Compound; Space group; Case; Functional; Remark; Result; measured
ordered CdSe0.2S0.8; P63mc, no. 186; ISPIN = 1; r2SCAN+rVV10; -; energy of formation -0.77 eV per atom; -
SrNb2O4; Pbcm, no. 57; -; r2SCAN + spin-orbit coupling; -; undoped conductivity over relaxation time (900 K) 0.0023 ×10¹⁸ per Ω m s; -
Y8BiSb5; I-4, no. 82; -; r2SCAN+rVV10; -; "mean Bader basin volume (Y) 18.2 Å³; mean Bader basin volume (Bi) 41.8 Å³; mean Bader basin volume (Sb) 40.9 Å³"; -
ordered Mg0.25Zn0.75Se0.5Te0.5; Cm, no. 8; -; r2SCAN meta-GGA; -; mean electron mass 0.18 electron masses; -
Fe2CoGa; F-43m, no. 216; -; revTPSS; -; "spin moment of Fe 2.56 μB; spin moment of Co 1.12 μB"; -
ordered Bi2Se1.5S1.5; Pmc21, no. 26; -; r2SCAN+rVV10; -; volume 26.6 Å³ per atom; -
CdSn2As2(10-11) surface; R-3m, no. 166; -; r2SCAN+rVV10; -; surface energy 0.51 J/m²; -
RuO2(110) on top of Ge2Sb2Te5(0001); -; -; r2SCAN+rVV10; -; "shortest distance across 2.37 Å; interface dipole 0.82 eV"; -
Fe2Al3Si; Fd-3m, no. 227; -; r2SCAN meta-GGA; -; "rms displacement along one axis at 0 K (Fe) 0.038 Å; rms displacement along one axis at 0 K (Al) 0.050 Å; rms displacement along one axis at 0 K (Si) 0.047 Å"; -
Y2Rh4Sn3; Cmce, no. 64; -; r2SCAN meta-GGA; -; resistivity times mean free path along worst axis 29.2 ×10⁻¹⁶ Ω m²; -
GeNb2O6; R3, no. 146; -; r2SCAN meta-GGA; -; "strongest infrared line 645 cm-1; strongest infrared line's intensity 3459 km/mol; total infrared intensity 17140 km/mol; highest polar longitudinal frequency 959 cm-1"; -
ZrTe4; P4/mcc, no. 124; -; r2SCAN+rVV10; -; states at Fermi level with spin-orbit coupling 0.27 per eV per atom; -
magnesium difluoride; Imma, no. 74; -; r2SCAN meta-GGA; -; "energy above hull 161 meV/atom; cohesive energy 4.83 eV/atom; density 1.91 g/cm³"; MgF2 (P42/mnm): cohesive energy = 336.82 kcal/mol (single crystal, atomization enthalpy at 298.15 K), density = 3.17 g/cm³ (ceramic, hot-pressed)
wurtzite gallium mononitride; -; vacancy–iron complex (V_N–Fe_Ga); HSE06 hybrid DFT; -; "binding energy (positive if they attract) (Fermi level at the valence band's top) 0.11 eV; binding energy (positive if they attract) (Fermi level at mid-gap) 0.16 eV; binding energy (positive if they attract) (Fermi level at the conduction band's bottom) 1.77 eV; binding energy (positive if they attract) (between neutral defects) 1.65 eV"; -
ZnInAlTeSe3; P1, no. 1; -; r2SCAN + spin-orbit coupling; -; undoped Seebeck coefficient (900 K) -413 μV/K; -
Zn0.53Sn0.47Ox glass; -; -; r2SCAN+rVV10; a learned potential made the glass; "harmonic heat capacity (500 K) 0.488 J/(g K); harmonic heat capacity (600 K) 0.503 J/(g K)"; -
SrNi4Ga6; P-6m2, no. 187; -; r2SCAN meta-GGA; -; states at the Fermi level 0.34 per eV per atom; -
SnSbTeSe2; P21/m, no. 11; -; r2SCAN+rVV10; -; "field gradient Vzz (Te) 9.91 ×10²¹ V/m²; field gradient's asymmetry (Te) 0.59"; -
C6H8N2O6; C2/c; -; r2SCAN+rVV10; -; "electron density of states mass 7.4 m_e; effective density of conduction states at 300 K 5.1e+20 per cm³; distance to the next conduction band 0.00 eV; hole mass 16 m_e; hole density of states mass 23 m_e; effective density of valence states at 300 K 2.7e+21 per cm³"; -
Bi5O7Br; Cmce, no. 64; -; r2SCAN+rVV10 shifted to the HSE06 gap; -; "refractive index at 589 nm (along a) 2.35; refractive index at 589 nm (along b) 2.36; refractive index at 589 nm (along c) 2.33"; -
beta-gallium monoselenide; P63/mmc, no. 194; +1% strain along the [0001] axis, no transverse cell relaxation; rev-vdW-DF2; -; "median energy of the optical transitions 4.317 eV; energy relative to the unstrained cell 0.114 meV/atom; uniaxial stress, positive in tension 0.313 GPa"; -
CrMn22C6; Fm-3m, no. 225; -; r2SCAN meta-GGA; -; "nearest neighbours (Mn–C) 2.05 Å; nearest neighbours (Mn–Mn) 2.43 Å; nearest neighbours (Cr–Mn) 2.56 Å"; -
MgLa3Bi5; P63/mcm; Mn substituting for Mg, 1 in 4; DFT (PBEsol); -; "density of states within about 0.4 eV of the Fermi level 0.532 states/eV per atom; spin polarisation near the Fermi level 7.27 %; net spin moment of the cell 2.986 μB; largest spin moment on one atom 3.603 μB"; -
potassium monouranate; I4/mmm, no. 139; -; r2SCAN meta-GGA; -; "mean Bader basin volume (K) 20.3 Å³; mean Bader basin volume (U) 14.1 Å³; mean Bader basin volume (O) 17.0 Å³"; -
ZnY2O4; Fd-3m, no. 227; -; DFT (PBEsol); -; "lowest optical phonon at the zone centre (negative if imaginary) 40.82 cm⁻¹; mean electronic relative permittivity 4.274; long-wavelength refractive index (mean over directions) 2.067; birefringence (extraordinary less ordinary index) 0.000"; -
CrMn2Ru5; Cm, no. 8; -; r2SCAN meta-GGA; -; net moment 0.00 μB per atom; -
LiHTeO4; Pc, no. 7; -; r2SCAN+D4; -; energy of formation -1.34 eV per atom; -
Ca3SiO; Imma, no. 74; lanthanum-on-calcium substitution, at (0, 0.25, 0.04) on a 4e lattice site; r2SCAN with HSE06 band edges; -; "transition level above valence band (+1/0) 0.59 eV; transition level below conduction band (+1/0) 0.00 eV"; -
CaPO3F·2H2O; P-1, no. 2; conduction-band electrons; HSE06 + spin-orbit coupling; -; "Seebeck coefficient at 900 K (doping 1e+18 per cm³) -553 μV/K; Seebeck coefficient at 900 K (doping 1e+19 per cm³) -356 μV/K; Seebeck coefficient at 900 K (doping 1e+20 per cm³) -171 μV/K"; -
SrPdIrO6; P-31c, no. 163; T = 600 K; r2SCAN meta-GGA; -; "median speed (heat carriers along the best direction) 1.9 km/s; median lifetime (heat carriers along the best direction) 4.9 ps"; -
Ag2MgSiTeS3; Cm; -; r2SCAN meta-GGA; -; net moment 0.00 μB per atom; -
KGaAs2O7; P-1, no. 2; -; r2SCAN meta-GGA; -; "energy above hull 0.0 meV/atom; cohesive energy 4.35 eV/atom; density 4.03 g/cm³"; density = 4.065 g/cm³ (triclinic, calculated from X-ray cell)